DFT results

Calculations on Co3NiAl4 (space group Im-3m) with MEAM (force field) yield a mixing energy relative to NiAl and CoAl in the Pm-3m structure of 57.18 meV per atom.